Computed values

formula & space group & functional & remark & result \\
\hline
RuCl2F6 & R-3 & DFT (LDA) & - & conventional cell volume (hexagonal axes) 379.2 Å³; number of formula units Z 3 \\
LaPt2GaGe & I4mm & hybrid DFT (HSE06) & - & conventional cell volume 196.7 Å³; number of formula units Z 2; volume per atom 19.67 Å³ \\
NbW4Mo & Cmm2 & SevenNet-0 (machine-learned potential) & - & conventional cell volume (12 atoms) 198.7 Å³ \\
PbSi2Ge3 & F222 & PET-OMAD-S (machine-learned potential) & - & conventional cell volume 582.2 Å³; number of formula units Z 4 \\
β-SnTe & - & DFT-PBE & - & conventional cell volume 265.3 Å³; number of atoms in the cell 8; volume per atom 33.16 Å³ \\
K2LiAg3V2O8 & P-4 & DFT (r2SCAN) & doubtful: it relaxed to a cell whose proportions differ from the given one's by over 8% & conventional cell volume 233.9 Å³; number of atoms in the cell 16 \\
AgAl & Cmcm & DFT-PBEsol & - & conventional cell volume (Z = 4) 131.9 Å³; volume per atom 16.49 Å³ \\
Cs2AuCl & Cmcm & DFT-PBEsol & - & conventional cell volume (16 atoms) 640.3 Å³ \\
ordered HfZn0.5Hg0.5O3 & R3 & DFT-PBEsol & - & conventional cell volume (hexagonal axes, 30 atoms) 371.7 Å³ \\
Na10Ni7Al12O36 & C2/m & DFT (r2SCAN) & - & conventional cell volume 1304 Å³; number of atoms in the cell 130 \\
Sr5Cd & P4/mmm & SevenNet-0 (machine-learned potential) & - & conventional cell volume (Z = 1) 286.6 Å³ \\
Sr2MgMoO6 & I4/m & DFT (r2SCAN) & - & conventional cell volume (Z = 2) 246.0 Å³ \\
K2MgMo2O8·2H2O & P-1 & r2SCAN+rVV10 & - & conventional cell volume (Z = 1) 243.0 Å³ \\
ZrZnGe & Pnma & DFT (r2SCAN) & - & conventional cell volume (Z = 4) 205.0 Å³ \\
CoCu & R-3m & PET-OMat-S (machine-learned potential) & - & conventional cell volume (hexagonal axes, 6 atoms) 67.86 Å³ \\
SrF2 & Pnma & DFT (r2SCAN) & - & conventional cell volume 176.6 Å³; number of formula units Z 4 \\
orthorhombic NdBO3 & - & DFT (r2SCAN) & - & conventional cell volume (Z = 4) 234.8 Å³; volume per atom 11.74 Å³ \\
Ti5Ru7 & P-3m1 & DFT-PBEsol & - & conventional cell volume 179.4 Å³; number of atoms in the cell 12 \\
MoCuSi2 & Cm & DFT (r2SCAN) & - & conventional cell volume 2064 Å³; number of formula units Z 40 \\
HfNbC2 & R-3m & DFT (r2SCAN) & - & conventional cell volume (hexagonal axes, Z = 3) 141.4 Å³ \\
Li2MgH4 & Cmmm & r2SCAN+rVV10 & - & conventional cell volume 140.1 Å³; number of formula units Z 2 \\
low cristobalite (SiO2) & - & DFT-PBEsol & - & conventional cell volume (12 atoms) 159.2 Å³; volume per atom 13.26 Å³ \\
Ga4AlP5 & I-4m2 & DFT-PBEsol & - & conventional cell volume 403.2 Å³; number of formula units Z 2 \\
Ba2SeCl2 & P-4m2 & r2SCAN+rVV10 & - & conventional cell volume (5 atoms) 167.1 Å³ \\
La3Rh4Si4 & Immm & DFT (r2SCAN) & - & conventional cell volume (Z = 2) 431.0 Å³; volume per atom 19.59 Å³ \\
Cs24Pr7YSb16O48 & P-3m1 & DFT (r2SCAN) & - & conventional cell volume 2229 Å³; number of formula units Z 1 \\
ErPt3 & Pm-3m & rVV10 & - & conventional cell volume (Z = 1) 71.20 Å³ \\
BHS & R3m & r2SCAN+rVV10 & - & conventional cell volume (hexagonal axes, 9 atoms) 115.1 Å³ \\
ordered Sr1.75Ca0.25As & R3m & r2SCAN+SOC & - & conventional cell volume (hexagonal axes) 1588 Å³; number of atoms in the cell 36; volume per atom 44.11 Å³ \\
CePdAs & P6_3/mmc & DFT-PBEsol & - & conventional cell volume (6 atoms) 123.2 Å³; volume per atom 20.54 Å³ \\
Fe3P4Se2 & P2_1/c & DFT (r2SCAN) & - & conventional cell volume (Z = 2) 249.3 Å³; volume per atom 13.85 Å³ \\
PbUTe2O8 & P21/c & r2SCAN+rVV10 & - & conventional cell volume 738.2 Å³; number of atoms in the cell 48 \\